DFT-r2SCAN predicts that ScNi3P2 in C2/m, No. 12 has a shear modulus μ of 84.2 GPa, an elastic modulus (E) of 219 GPa, a Poisson's coefficient ν of 0.30, a calculated density of 6.27 g/cm³, a bulk modulus of 181 GPa and a universal elastic anisotropy (AU) of 0.17.
DFT-HSE06 gives LiBH4 in Pnma a theoretical band-gap energy of 8.43 eV.
the study of adsorption in HSE06 (starting from r2SCAN's structures) predicts that MnGaO3(100) surface in P-1, No. 2 (slab: large) has an E_ads(O) from HSE06 of 4.02 eV.
DFT-r2SCAN gives MgHf2Au6 in C2/m a Mg–Au nearest-neighbor distance of 2.82 Å and a Hf–Au nearest-neighbor distance of 2.85 Å.
DFT-HSE06 gives TiNb5NiPt in Pmm2, No. 25 (+0.75% isotropic strain within the (100) plane) a V/N of 16.6 Å^3/atom.
r2SCAN+rVV10 predicts that thorium dioxide (111) [Fm-3m] covered by tungsten(111) [Im-3m] (remark: this method failed a lab check: work of separation) has a separation work of 1.55 J/m².
DFT-r2SCAN predicts that Cu7Ag in P4/mmm, No. 123 has an intraband plasma frequency Ωp of 8.7 eV, a root-mean-square Fermi velocity of 1.12 ×10⁶ m/s, a total DOS at the Fermi level (both spins) of 0.28 per eV per atom, a λ of 0.14, a transport electron-phonon coupling constant of 0.14 and a λtr-weighted median phonon energy of 17 meV.
vdW-DF3-opt1 predicts that the neutral Se vacancy (VSe) (3-fold site) in Zr5P2Se4 in C2/m, No. 12 (33-site supercell) has a density of states N(E) averaged over approximately EF ± 0.4 eV of 0.425 states/eV per atom.